Computed values

Calculations on GeSiCSn (space group No. 25) with rev-vdW-DF2 yield a calculated band gap of 0.00 eV.
With r²SCAN+rVV10, we obtain for LaAu4 (space group I4/mmm) a calculated band gap of 0.00 eV.